manganese(II) metasilicate [No. 14] (T = 600 K) was studied in r2SCAN+U, where its median MFP of heat-carrying phonons equals 5.5 nm, its median group velocity of heat-carrying phonons equals 3.1 km s⁻¹ and its κ-weighted median phonon relaxation time equals 2.0 ps.

ordered ZnSe0.5S0.5 [No. 160] (T = 300 K) was studied in DFT (r2SCAN), where its median MFP of heat-carrying phonons equals 240 nm, its median group velocity of heat-carrying phonons equals 2.6 km s⁻¹ and its κ-weighted median phonon relaxation time equals 86 ps.

chalcopyrite CdSiSb2 (T = 300 K) was studied in r2SCAN+rVV10, where its median MFP of heat-carrying phonons equals 170 nm, its median group velocity of heat-carrying phonons equals 1.9 km s⁻¹ and its κ-weighted median phonon relaxation time equals 77 ps.

Within DFT (r2SCAN), CuMnAsS4 [No. 74] (T = 300 K) is found to have a median MFP of heat-carrying phonons of 40 nm, a median group velocity of heat-carrying phonons of 2.7 km s⁻¹ and a κ-weighted median phonon relaxation time of 13 ps.

CaIrO3-type magnesium metagermanate (T = 300 K) was studied in DFT (r2SCAN), where its median MFP of heat-carrying phonons equals 5.2 nm, its median group velocity of heat-carrying phonons equals 4.3 km s⁻¹ and its κ-weighted median phonon relaxation time equals 1.1 ps.

Ru2ZrGe [No. 225] (T = 600 K) was studied in DFT (r2SCAN), where its median MFP of heat-carrying phonons equals 11 nm, its median group velocity of heat-carrying phonons equals 2.7 km s⁻¹ and its κ-weighted median phonon relaxation time equals 4.6 ps.

BaCdO2 [No. 62] (T = 300 K) was studied in DFT (r2SCAN), where its median MFP of heat-carrying phonons equals 22 nm, its median group velocity of heat-carrying phonons equals 2.2 km s⁻¹ and its κ-weighted median phonon relaxation time equals 9.1 ps.

Sr2InGaO5 [No. 36] (T = 300 K) was studied in DFT (r2SCAN), where its median MFP of heat-carrying phonons equals 25 nm, its median group velocity of heat-carrying phonons equals 2.7 km s⁻¹ and its κ-weighted median phonon relaxation time equals 8.0 ps.

Within DFT (r2SCAN), YAlIrO6 [No. 163] (T = 300 K) is found to have a median MFP of heat-carrying phonons of 39 nm, a median group velocity of heat-carrying phonons of 3.1 km s⁻¹ and a κ-weighted median phonon relaxation time of 12 ps.

Within DFT (r2SCAN), PdAuTeO6 [No. 15] (T = 600 K) is found to have a median MFP of heat-carrying phonons of 22 nm, a median group velocity of heat-carrying phonons of 2.4 km s⁻¹ and a κ-weighted median phonon relaxation time of 10 ps.

Within DFT (r2SCAN), CaSn2O5 [No. 63] (T = 300 K) is found to have a median MFP of heat-carrying phonons of 20 nm, a median group velocity of heat-carrying phonons of 2.7 km s⁻¹ and a κ-weighted median phonon relaxation time of 5.9 ps.

CoAuO2 [No. 194] (T = 300 K) was studied in r2SCAN+U, where its median MFP of heat-carrying phonons equals 99 nm, its median group velocity of heat-carrying phonons equals 3.9 km s⁻¹ and its κ-weighted median phonon relaxation time equals 23 ps.

Gd3Y13O24 [No. 5] (T = 300 K) was studied in DFT (r2SCAN), where its median MFP of heat-carrying phonons equals 140 nm, its median group velocity of heat-carrying phonons equals 3.2 km s⁻¹ and its κ-weighted median phonon relaxation time equals 32 ps.

ordered ZrSe0.5S1.5 [No. 31] (T = 300 K) was studied in r2SCAN+rVV10, where its median MFP of heat-carrying phonons equals 73 nm, its median group velocity of heat-carrying phonons equals 3.1 km s⁻¹ and its κ-weighted median phonon relaxation time equals 30 ps.

Within r2SCAN+rVV10, YBiSe3 [No. 11] (T = 600 K) is found to have a median MFP of heat-carrying phonons of 16 nm, a median group velocity of heat-carrying phonons of 1.5 km s⁻¹ and a κ-weighted median phonon relaxation time of 10 ps.

Within DFT (r2SCAN), FeV2Se4 [Cm] (at 600 K) is found to have a median MFP of heat-carrying phonons of 11 nm, a median group velocity of heat-carrying phonons of 2.4 km s⁻¹ and a κ-weighted median phonon relaxation time of 3.9 ps.